We ran DFT (LDA) on zinc blende beryllium telluride and found that its volume of the conventional unit cell (8 atoms) is 171.5 Å³. We ran optB86b-vdW on C15 Fe2Y (Fd-3m, cubic) and found that its volume of the conventional unit cell (Z = 8) is 370.6 Å³. We ran DFT-r2SCAN on monoclinic HfTbNa3O5 (P2_1/c, monoclinic) and found that its volume of the conventional unit cell is 513.6 Å³ and its number of formula units Z is 4. We ran OFR2 on monoclinic Ta2GeP (Pc, monoclinic) and found that its volume of the conventional unit cell is 132.2 Å³ and its number of atoms in the cell is 8. We ran DFT-r2SCAN on tetragonal Au2SeSO8 (P-4, tetragonal) and found that its volume of the conventional unit cell is 167.6 Å³ and its number of atoms in the cell is 12. When CoNi3Pt2 (P4/mmm) is calculated with DFT-r2SCAN, the volume of the conventional unit cell (6 atoms) is 74.10 Å³. We ran DFT-r2SCAN on monoclinic lutetium monogermanide (P2_1/m, monoclinic) and found that its volume of the conventional unit cell (4 atoms) is 83.81 Å³. We ran DFT-PBEsol on rhombohedral Al3Cu3Ni (R3m, rhombohedral) and found that its volume of the conventional unit cell (hexagonal axes) is 265.7 Å³, its number of formula units Z is 3 and its volume per atom is 12.65 Å³. We ran PBE+D3(BJ) on tetragonal AlIn2PAs2 (I-4m2, tetragonal) and found that its volume of the conventional unit cell is 305.7 Å³ and its number of formula units Z is 2. When trigonal Mg2PoTe (P3m1, trigonal) is calculated with DFT-r2SCAN, the volume of the conventional unit cell (Z = 1) is 141.2 Å³ and the volume per atom is 35.31 Å³. We ran MACE-MPA-0 (machine-learned potential) on rock salt strontia (Fm-3m, cubic) and found that its volume of the conventional unit cell (8 atoms) is 140.4 Å³ and its volume per atom is 17.55 Å³. When monoclinic AlCu3Ag2 (P2/m, monoclinic) is calculated with MACE-MPA-0 (machine-learned potential), the volume of the conventional unit cell (Z = 1) is 86.58 Å³ and the volume per atom is 14.43 Å³. When orthorhombic MgBO2F (Pbca, orthorhombic) is calculated with DFT-r2SCAN, the volume of the conventional unit cell is 342.4 Å³ and the number of formula units Z is 8. When B2 HgCa is calculated with MACE-MPA-0 (machine-learned potential), the volume of the conventional unit cell is 55.02 Å³ and the number of formula units Z is 1. When Co2B (I4/mcm) is calculated with MS2, the volume of the conventional unit cell is 103.1 Å³, the number of formula units Z is 4 and the volume per atom is 8.590 Å³. We ran MACE-MPA-0 (machine-learned potential) on TaTi5C4 (P3m1) and found that its volume of the conventional unit cell (10 atoms) is 126.1 Å³. When Fr2Sb2As (Fmmm) is calculated with DFT-PBEsol, the volume of the conventional unit cell (40 atoms) is 1850 Å³. When Tl2SCl4IBr (I4mm) is calculated with TM, the volume of the conventional unit cell (Z = 2) is 492.5 Å³. We ran PET-OMat-S+D3(BJ) (machine-learned potential) on rhombohedral ZrSHBr (R3m, rhombohedral) and found that its volume of the conventional unit cell (hexagonal axes, 12 atoms) is 210.1 Å³ and its volume per atom is 17.51 Å³. We ran PET-OMat-S (machine-learned potential) on Ru4GeSi3 (R3) and found that its volume of the conventional unit cell (hexagonal axes, 24 atoms) is 326.7 Å³ and its volume per atom is 13.61 Å³. We ran DFT-HSE06 on tetragonal Pd2VTa (P4mm, tetragonal) and found that its volume of the conventional unit cell (4 atoms) is 60.77 Å³. When orthorhombic ordered Sr0.75Ca0.25Si2 (C222, orthorhombic) is calculated with DFT-r2SCAN, the volume of the conventional unit cell is 534.5 Å³ and the number of atoms in the cell is 24. When rhombohedral WB6O12 (R-3, rhombohedral) is calculated with DFT-r2SCAN, the volume of the conventional unit cell (hexagonal axes, Z = 3) is 605.9 Å³. When SnSi6C3 (Cm) is calculated with PET-OMAD-S (machine-learned potential), the volume of the conventional unit cell is 274.7 Å³ and the number of atoms in the cell is 20.